mBEEF run on Al₄Si [I4/m] finished: volume = 15.5 Å³ per atom
r2SCAN+D4 run on ordered Cd₀.₇₅Hg₀.₂₅Se [R3m] finished: calculated band gap Eg = 0.42 eV